First-principles data

At the PBE0 level, erbium chloride (ErCl3) (C2/m, No. 12) shows a conventional cell volume of 566.4 Å³ and a number of atoms in the cell of 16.
At the r2SCAN meta-GGA level, AlTaSi (Fdd2, No. 43) shows a unit cell volume (Z = 8) of 368.2 Å³.
At the PET-MAD-S 1.6 (machine-learned potential) level, Al3GaIn2As6 (C222, No. 21) shows a cell volume of 590.6 Å³ and a number of formula units Z of 2.
At the DFT (PBEsol) level, CuFe2Hf3 (P4/mmm, No. 123) shows a volume of the unit cell of 92.28 Å³ and a number of formula units Z of 1.
At the DFT (PBE) level, MoV2B4 (Immm, No. 71) shows a volume of the conventional unit cell of 125.0 Å³, a number of atoms in the cell of 14 and a volume per atom of 8.930 Å³.
According to HSE06 hybrid DFT, AlInO3 (R-3, No. 148) has a unit-cell volume (hexagonal axes) of 313.5 Å³ and a number of formula units Z of 6.
According to r2SCAN meta-GGA, MnRh2Ge (P4/mmm, No. 123) has a conventional cell volume (Z = 1) of 55.52 Å³.
At the r2SCAN meta-GGA level, ordered CdSe0.75Te0.25 (Cm, No. 8) shows a volume of the unit cell of 486.2 Å³, a number of atoms in the cell of 16 and a volume per atom of 30.39 Å³.
According to HSE12, CuAu7 (Fmmm, No. 69) has a volume of the conventional unit cell of 543.3 Å³, a number of atoms in the cell of 32 and a volume per atom of 16.98 Å³.
According to r2SCAN meta-GGA, zinc-blende BeS (F-43m) has a cell volume of 115.4 Å³ and a number of atoms in the cell of 8.
At the r2SCAN+rVV10 level, lutetium oxyiodide (LuOI) (P4/nmm, No. 129) shows a unit cell volume (Z = 2) of 135.2 Å³.
According to r2SCAN+rVV10, ullmannite-type PdSbS has a volume of the unit cell (Z = 4) of 239.9 Å³.
According to DFT (PBEsol), AlV2 (Cmcm, No. 63) has a conventional cell volume of 163.4 Å³, a number of atoms in the cell of 12 and a volume per atom of 13.62 Å³.
At the r2SCAN+rVV10 level, K3AgAu2Bi2 (Pm) shows a unit cell volume of 265.8 Å³ and a number of formula units Z of 1.
According to MACE-MPA-0 (machine-learned potential), In3Ni2 (P-3m1, No. 164) has a unit cell volume of 91.34 Å³ and a number of formula units Z of 1.
According to r2SCAN meta-GGA, triiron aluminide (Fe3Al) (Fm-3m, No. 225) (remark: doubtful) has a volume of the unit cell of 193.9 Å³ and a number of atoms in the cell of 16.
At the DFT (PBE) level, Ge2Sc2Te5 (Cm, No. 8) shows a cell volume of 530.4 Å³ and a number of atoms in the cell of 18.
At the r2SCAN+D4 level, HgI2 (R-3m) shows a conventional cell volume (hexagonal axes) of 457.6 Å³ and a number of formula units Z of 3.
At the r2SCAN+rVV10 level, FeRbO6Cl (P312, No. 149) shows a unit cell volume of 119.7 Å³ and a number of atoms in the cell of 9.
According to r2SCAN+SOC, Ga3CuSc2 (P3m1, No. 156) has a unit cell volume of 103.1 Å³ and a number of atoms in the cell of 6.
At the HSE06 hybrid DFT level, InBa (P-1, No. 2) shows a unit cell volume (8 atoms) of 310.3 Å³ and a volume per atom of 38.79 Å³.
At the r2SCAN+U level, Ta2TiO7 (C2/m, No. 12) shows a conventional cell volume of 803.4 Å³ and a number of atoms in the cell of 60.
According to r2SCAN meta-GGA, Lu2Ni21B6 (Fm-3m) has a cell volume of 1170 Å³, a number of atoms in the cell of 116 and a volume per atom of 10.09 Å³.
According to r2SCAN meta-GGA, Nb3Ti2N5 (R-3m, No. 166) has a conventional cell volume (hexagonal axes, 30 atoms) of 306.9 Å³.